First-principles data

formula, symmetry, theory, result
Ta₂Rh₂Au, P4/mbm, r²SCAN, Ta 5d partial density of states at the Fermi level per eV per Ta atom 1.00; Rh 4d partial density of states at the Fermi level per eV per Rh atom 0.40; Au 5d partial density of states at the Fermi level per eV per Au atom 0.19
Zr₃Fe₅Co₃Al, R3m, r²SCAN, Zr 4d partial density of states at the Fermi level per eV per Zr atom 0.55; Fe 3d partial density of states at the Fermi level per eV per Fe atom 0.56; Co 3d partial density of states at the Fermi level per eV per Co atom 0.75; Al 3p partial density of states at the Fermi level per eV per Al atom 0.39
SrAu₄Zn, C2/m, r²SCAN, Sr 4d partial density of states at the Fermi level per eV per Sr atom 0.39; Au 5d partial density of states at the Fermi level per eV per Au atom 0.066; Zn 3d partial density of states at the Fermi level per eV per Zn atom 0.006
TaV₂Te₆, C2/m, r2SCAN+rVV10, Ta 5d partial density of states at the Fermi level per eV per Ta atom 0.55; V 3d partial density of states at the Fermi level per eV per V atom 0.58; Te 5s partial density of states at the Fermi level per eV per Te atom 0.008; Te 5p partial density of states at the Fermi level per eV per Te atom 0.25
Sr₂CaBiO₆, P2₁/c, r²SCAN, Sr 4d partial density of states at the Fermi level per eV per Sr atom 0.040; Ca 3d partial density of states at the Fermi level per eV per Ca atom 0.033; Bi 6s partial density of states at the Fermi level per eV per Bi atom 0.001; Bi 6p partial density of states at the Fermi level per eV per Bi atom 0.005; O 2p partial density of states at the Fermi level per eV per O atom 0.76
La₃MgAl₂O₉, P-3m1, r²SCAN, La 5d partial density of states at the Fermi level per eV per La atom 0.043; La 4f partial density of states at the Fermi level per eV per La atom 0.035; Al 3p partial density of states at the Fermi level per eV per Al atom 0.006; O 2p partial density of states at the Fermi level per eV per O atom 0.66
V₃CrFe₂, Cmmm, r²SCAN, V 3d partial density of states at the Fermi level per eV per V atom 0.83; Cr 3d partial density of states at the Fermi level per eV per Cr atom 0.36; Fe 3d partial density of states at the Fermi level per eV per Fe atom 0.37
Rh₅In₇, I4mm, r²SCAN, Rh 4d partial density of states at the Fermi level per eV per Rh atom 0.74; In 5s partial density of states at the Fermi level per eV per In atom 0.079; In 5p partial density of states at the Fermi level per eV per In atom 0.37
MgAu₅Sb, P4/mmm, r²SCAN, Au 5d partial density of states at the Fermi level per eV per Au atom 0.11; Sb 5s partial density of states at the Fermi level per eV per Sb atom 0.061; Sb 5p partial density of states at the Fermi level per eV per Sb atom 0.74
Nb₄GaB₂P, P-6m2, r²SCAN, Nb 4d partial density of states at the Fermi level per eV per Nb atom 0.37; Ga 4s partial density of states at the Fermi level per eV per Ga atom 0.002; Ga 4p partial density of states at the Fermi level per eV per Ga atom 0.057; B 2p partial density of states at the Fermi level per eV per B atom 0.015; P 3p partial density of states at the Fermi level per eV per P atom 0.033
Ca11Au4In9, Cmmm, r²SCAN, Ca 3d partial density of states at the Fermi level per eV per Ca atom 0.37; Au 5d partial density of states at the Fermi level per eV per Au atom 0.038; In 5s partial density of states at the Fermi level per eV per In atom 0.033; In 5p partial density of states at the Fermi level per eV per In atom 0.47
LuAu₃Al₇, R-3c, r²SCAN, Lu 5d partial density of states at the Fermi level per eV per Lu atom 0.28; Lu 4f partial density of states at the Fermi level per eV per Lu atom 0.001; Au 5d partial density of states at the Fermi level per eV per Au atom 0.035; Al 3p partial density of states at the Fermi level per eV per Al atom 0.16
PtCu4Zn5, P4/mmm, r²SCAN, Pt 5d partial density of states at the Fermi level per eV per Pt atom 0.22; Cu 3d partial density of states at the Fermi level per eV per Cu atom 0.066; Zn 3d partial density of states at the Fermi level per eV per Zn atom 0.007
TiTa₃Nb, C2/m, r²SCAN, Ti 3d partial density of states at the Fermi level per eV per Ti atom 1.58; Ta 5d partial density of states at the Fermi level per eV per Ta atom 1.06; Nb 4d partial density of states at the Fermi level per eV per Nb atom 0.90
NiRu₃As₄, Pm, r²SCAN, Ni 3d partial density of states at the Fermi level per eV per Ni atom 0.30; Ru 4d partial density of states at the Fermi level per eV per Ru atom 0.47; As 4s partial density of states at the Fermi level per eV per As atom 0.025; As 4p partial density of states at the Fermi level per eV per As atom 0.14
V₄WCr₅, P4/mmm, r²SCAN, V 3d partial density of states at the Fermi level per eV per V atom 0.81; W 5d partial density of states at the Fermi level per eV per W atom 0.21; Cr 3d partial density of states at the Fermi level per eV per Cr atom 0.65
InZr₄Se₈, R-3m, r2SCAN+rVV10, In 5s partial density of states at the Fermi level per eV per In atom 0.087; In 5p partial density of states at the Fermi level per eV per In atom 0.028; Zr 4d partial density of states at the Fermi level per eV per Zr atom 0.78; Se 4p partial density of states at the Fermi level per eV per Se atom 0.090
La₃Ni₂Rh₂As₄, P-3m1, r²SCAN, La 5d partial density of states at the Fermi level per eV per La atom 0.45; La 4f partial density of states at the Fermi level per eV per La atom 0.064; Ni 3d partial density of states at the Fermi level per eV per Ni atom 0.47; Rh 4d partial density of states at the Fermi level per eV per Rh atom 0.57; As 4s partial density of states at the Fermi level per eV per As atom 0.018; As 4p partial density of states at the Fermi level per eV per As atom 0.26
TaRhIrPd, Pmmm, r²SCAN, Ta 5d partial density of states at the Fermi level per eV per Ta atom 0.19; Rh 4d partial density of states at the Fermi level per eV per Rh atom 1.10; Ir 5d partial density of states at the Fermi level per eV per Ir atom 0.90; Pd 4d partial density of states at the Fermi level per eV per Pd atom 0.66
Sr₅Ga₆, Cmmm, r²SCAN, Sr 4d partial density of states at the Fermi level per eV per Sr atom 0.54; Ga 4s partial density of states at the Fermi level per eV per Ga atom 0.010; Ga 4p partial density of states at the Fermi level per eV per Ga atom 0.70
MnIr₄Ga₃, Pmmm, r²SCAN, Mn 3d partial density of states at the Fermi level per eV per Mn atom 0.19; Ir 5d partial density of states at the Fermi level per eV per Ir atom 0.25; Ga 4s partial density of states at the Fermi level per eV per Ga atom 0.006; Ga 4p partial density of states at the Fermi level per eV per Ga atom 0.053
SrAu₃Ge₃, P2₁/m, r²SCAN, Sr 4d partial density of states at the Fermi level per eV per Sr atom 0.24; Au 5d partial density of states at the Fermi level per eV per Au atom 0.086; Ge 4s partial density of states at the Fermi level per eV per Ge atom 0.042; Ge 4p partial density of states at the Fermi level per eV per Ge atom 0.41
MgFe₃B₂, P6₄22, r²SCAN, Fe 3d partial density of states at the Fermi level per eV per Fe atom 0.61; B 2p partial density of states at the Fermi level per eV per B atom 0.13
ScWTcOs, F-43m, r²SCAN, Sc 3d partial density of states at the Fermi level per eV per Sc atom 0.087; W 5d partial density of states at the Fermi level per eV per W atom 0.17; Tc 4d partial density of states at the Fermi level per eV per Tc atom 0.16; Os 5d partial density of states at the Fermi level per eV per Os atom 0.11
HfIrCu, Cmcm, r²SCAN, Hf 5d partial density of states at the Fermi level per eV per Hf atom 0.83; Ir 5d partial density of states at the Fermi level per eV per Ir atom 0.23; Cu 3d partial density of states at the Fermi level per eV per Cu atom 0.19
ScHf2Pd3, P4/mmm, r²SCAN, Sc 3d partial density of states at the Fermi level per eV per Sc atom 0.93; Hf 5d partial density of states at the Fermi level per eV per Hf atom 1.17; Pd 4d partial density of states at the Fermi level per eV per Pd atom 0.27
La₄ZnSe₃, I4/mmm, r2SCAN+rVV10, La 5d partial density of states at the Fermi level per eV per La atom 0.65; La 4f partial density of states at the Fermi level per eV per La atom 0.094; Zn 3d partial density of states at the Fermi level per eV per Zn atom 0.011; Se 4p partial density of states at the Fermi level per eV per Se atom 0.045
HfNbFe₂, Fm-3m, r²SCAN, Hf 5d partial density of states at the Fermi level per eV per Hf atom 0.49; Nb 4d partial density of states at the Fermi level per eV per Nb atom 0.67; Fe 3d partial density of states at the Fermi level per eV per Fe atom 0.52
Ta₅Fe₃, P6₃/mcm, r²SCAN, Ta 5d partial density of states at the Fermi level per eV per Ta atom 0.78; Fe 3d partial density of states at the Fermi level per eV per Fe atom 0.77
BaFe₂P₄, I4/mmm, r²SCAN, Ba 5d partial density of states at the Fermi level per eV per Ba atom 0.31; Fe 3d partial density of states at the Fermi level per eV per Fe atom 1.39; P 3p partial density of states at the Fermi level per eV per P atom 0.22
Ti₃Zn₂Al₂, Cmmm, r²SCAN, Ti 3d partial density of states at the Fermi level per eV per Ti atom 0.99; Zn 3d partial density of states at the Fermi level per eV per Zn atom 0.017; Al 3p partial density of states at the Fermi level per eV per Al atom 0.11
HfCuAg, P4/nmm, r²SCAN, Hf 5d partial density of states at the Fermi level per eV per Hf atom 0.71; Cu 3d partial density of states at the Fermi level per eV per Cu atom 0.064; Ag 4d partial density of states at the Fermi level per eV per Ag atom 0.046